BaF in P4/nmm by vdW-DF3-opt2 -> calculated density 3.89 g/cm³, energy above the convex hull of competing phases 95 meV/atom, total density of states (TDOS) at E_F 0.74 per eV per atom
TlBa₂O₃Br in P-6m2 by DFT (r2SCAN) -> calculated density 6.04 g/cm³, energy above the convex hull of competing phases -23 meV/atom, cohesive energy of the solid 4.42 eV/atom
Rb₂CoI₄ (rubidium cobalt iodide) in P2₁/m by DFT (r2SCAN) -> calculated density 3.96 g/cm³, energy above the convex hull of competing phases -46 meV/atom, cohesive energy of the solid 2.75 eV/atom; vs measured: density = 4.02 g/cm³ (Sr2GeS4 type, single crystal, measured density)
Zr₅Si₃C in P6₃/mcm by DFT (r2SCAN) -> calculated density 5.89 g/cm³, energy above the convex hull of competing phases 27 meV/atom, cohesive energy of the solid 6.49 eV/atom, total density of states (TDOS) at E_F 0.57 per eV per atom
K5Ni2F12 in R-3m by r2SCAN+U -> calculated density 3.01 g/cm³, energy above the convex hull of competing phases 27 meV/atom, total density of states (TDOS) at E_F 0.41 per eV per atom
chromium(III) vanadate in C2 by r2SCAN+U -> calculated density 4.16 g/cm³, energy above the convex hull of competing phases 39 meV/atom
Ir-Be compound IrBe₃ in Pm-3m by DFT (r2SCAN) -> calculated density 9.39 g/cm³, cohesive energy of the solid 5.00 eV/atom, total density of states (TDOS) at E_F 0.32 per eV per atom
AgNO₃·H₂O in C2 by DFT (r2SCAN) -> calculated density 3.50 g/cm³, energy above the convex hull of competing phases 15 meV/atom, cohesive energy of the solid 3.53 eV/atom
sodium lanthanum titanate in P4mm by DFT (r2SCAN) -> calculated density 5.00 g/cm³, cohesive energy of the solid 6.44 eV/atom
NiCuSb₂ (nickel copper antimonide) in Pnnm by DFT (r2SCAN) -> calculated density 8.36 g/cm³, energy above the convex hull of competing phases 47 meV/atom, cohesive energy of the solid 3.51 eV/atom, total density of states (TDOS) at E_F 0.48 per eV per atom
gadolinium dicarbide in Cmcm by DFT (r2SCAN) -> calculated density 7.95 g/cm³, cohesive energy of the solid 6.69 eV/atom, total density of states (TDOS) at E_F 0.158 per eV per atom; vs measured: GdC2 (I4/mmm): density = 6.939 g/cm³ (X-ray)
Ni₂PtP₆ (nickel platinum phosphide) in P2₁/c by DFT (r2SCAN) -> calculated density 6.42 g/cm³, energy above the convex hull of competing phases 21 meV/atom, cohesive energy of the solid 4.46 eV/atom, total density of states (TDOS) at E_F 0.03 per eV per atom
LuCu₃Mn₄O₁₂ (lutetium copper manganese oxide) in Im-3 by DFT (r2SCAN) -> calculated density 6.86 g/cm³, cohesive energy of the solid 5.05 eV/atom, total density of states (TDOS) at E_F 0.20 per eV per atom
zinc-blende boron monophosphide in F-43m by DFT (r2SCAN) -> calculated density 2.97 g/cm³, energy above the convex hull of competing phases -294 meV/atom, cohesive energy of the solid 5.27 eV/atom; vs measured: density = 2.9 g/cm³, cohesive energy = 5.2 eV per atom (zincblende)
Cu₇Sn₂S₈ (copper tin sulfide) in Pm by DFT (r2SCAN) -> calculated density 4.86 g/cm³, energy above the convex hull of competing phases 45 meV/atom, cohesive energy of the solid 3.74 eV/atom, total density of states (TDOS) at E_F 0.31 per eV per atom
Zr4Ir2N in Fd-3m by DFT (r2SCAN) -> calculated density 10.58 g/cm³, energy above the convex hull of competing phases -15 meV/atom, cohesive energy of the solid 7.17 eV/atom, total density of states (TDOS) at E_F 0.74 per eV per atom